Simulation summary

When MnTi2O5 (C2/c) is calculated with r2SCAN+U, the heat capacity C_v at 50 K is 15.2 J/(mol K), the heat capacity C_v at 100 K is 53.6 J/(mol K), the heat capacity C_v at 200 K is 118.4 J/(mol K), the heat capacity C_v at 298 K is 151.2 J/(mol K), the heat capacity C_v at 600 K is 184.8 J/(mol K) and the heat capacity C_v at 1000 K is 193.6 J/(mol K).